Computed values

## inverse Heusler Mn2FeGa (space group No. 216)
PBEsol results
remark: doubtful; another spin order may be lower
magnetic moment per formula unit: 1.07 μB

## CdMn3Se4 (space group Pmma)
r2SCAN+rVV10 results
magnetic moment per formula unit: 0.00 μB

## KAu2Bi (space group No. 129)
r2SCAN+rVV10 results
magnetic moment per formula unit: 0.00 μB

## SrCrC2 (space group No. 194)
PBEsol results
magnetic moment per formula unit: 0.00 μB

## Nb2FeAl3 (space group No. 194)
r2SCAN results
magnetic moment per formula unit: 0.00 μB

## CuSe2O5 (space group No. 15)
r2SCAN+D3(BJ) results
remark: not the ground state
magnetic moment per formula unit: 1.00 μB

## Ca3SiSe5 (space group No. 57)
r2SCAN results
magnetic moment per formula unit: 0.00 μB

## SrMgSbAs (space group No. 129)
r2SCAN results
magnetic moment per formula unit: 0.00 μB

## Sn2AsTe (space group No. 166)
rev-vdW-DF2 results
magnetic moment per formula unit: 0.00 μB

## distorted antiperovskite Ca3AsN
r2SCAN results
magnetic moment per formula unit: 0.00 μB

## Mg3Fe9O16 (space group No. 21)
r2SCAN results
remark: another spin order may be lower
magnetic moment per formula unit: 4.14 μB

## Lu2MgS4 thiospinel
r2SCAN results
magnetic moment per formula unit: 0.00 μB

## LaMg3N3 (space group P63/m)
r2SCAN results
magnetic moment per formula unit: 0.00 μB

## D022 NbAl3
PBE results
magnetic moment per formula unit: 0.00 μB

## LaSc2AlN4 (space group No. 63)
r2SCAN+rVV10 results
magnetic moment per formula unit: 0.00 μB

## Ga2AlTe3 (space group C2/m)
r2SCAN+rVV10 results
magnetic moment per formula unit: 0.00 μB

## Mo2CuIn8 (space group No. 123)
r2SCAN results
magnetic moment per formula unit: 0.00 μB

## NaLiO (space group P213)
r2SCAN results
magnetic moment per formula unit: 0.00 μB

## Lu4As2Te3 (space group Immm)
r2SCAN results
magnetic moment per formula unit: 0.00 μB

## YCo2SiSb (space group No. 107)
r2SCAN+SOC results
remark: another spin order may be lower
magnetic moment per formula unit: 1.48 μB

## KLaNbMoO6 (space group C2/m)
HSE06 results
magnetic moment per formula unit: 0.00 μB

## SrLaZnInSe5 (space group No. 36)
r2SCAN+rVV10 results
magnetic moment per formula unit: 0.00 μB

## hexagonal BaVSe3 (space group No. 194)
r2SCAN results
magnetic moment per formula unit: 1.02 μB

## ZnFe2O4 (space group No. 74)
HSE06 results
magnetic moment per formula unit: 0.00 μB

## Mg2Sb3(BF4)4F9 (space group P3)
r2SCAN+rVV10 results
magnetic moment per formula unit: 0.00 μB

## Si3H4 (space group P21/m)
r2SCAN results
magnetic moment per formula unit: 0.00 μB

## Cu5InSe4 (space group No. 156)
r2SCAN+rVV10 results
magnetic moment per formula unit: 0.00 μB

## RbCaCrO4 (space group No. 11)
r2SCAN+U results
magnetic moment per formula unit: 1.00 μB

## CsZr2XeS4 (space group P2/m)
r2SCAN results
magnetic moment per formula unit: 0.00 μB

## Sb3TeS2 (space group No. 164)
r2SCAN+D4 results
magnetic moment per formula unit: 0.00 μB

## MnFePdGa (space group No. 216)
PBEsol+SOC results
remark: another spin order may be lower
magnetic moment per formula unit: 4.08 μB

## Ca2NdNbO6 (space group No. 7)
r2SCAN results
remark: 4f moments left out
magnetic moment per formula unit: 0.00 μB